According to r²SCAN, Zr4TiO5 [C2/m] has a conventional cell volume of 262.3 Å³ and a number of formula units Z of 2.